{"compound": "yavapaiite-type BaGe(PO4)2", "system": "temperature: 300", "method": "r²SCAN+U", "lattice thermal conductivity along the most conductive direction at 300 K (BTE, r2SCAN+U) [W/(m·K)]": 5.22, "κ_l,avg (300 K, isotopically pure, BTE, r²SCAN+U) [W/(m·K)]": 3.55, "four-phonon contribution to the total scattering rate of heat-carrying phonons at 300 K (BTE, r2SCAN+U) [%]": 15.0, "Λ_50 (r2SCAN+U phonon BTE, 300 K) [nm]": 7.4, "r2SCAN+U phonon thermal conductivity in the a direction at 300 K from Boltzmann transport theory [W/(m·K)]": 3.00, "lattice thermal conductivity along the b axis at 300 K (BTE, r2SCAN+U) [W/(m·K)]": 5.22}
{"compound": "SrNiCo2O6", "space_group": "Cmcm, orthorhombic", "system": "temperature: 300", "method": "r²SCAN+U", "lattice thermal conductivity along the most conductive direction at 300 K (BTE, r2SCAN+U) [W/(m·K)]": 54.16, "κ_l,avg (300 K, isotopically pure, BTE, r²SCAN+U) [W/(m·K)]": 36.77, "four-phonon contribution to the total scattering rate of heat-carrying phonons at 300 K (BTE, r2SCAN+U) [%]": 3.7, "Λ_50 (r2SCAN+U phonon BTE, 300 K) [nm]": 38.9, "r2SCAN+U phonon thermal conductivity in the a direction at 300 K from Boltzmann transport theory [W/(m·K)]": 45.74, "lattice thermal conductivity along the b axis at 300 K (BTE, r2SCAN+U) [W/(m·K)]": 54.16}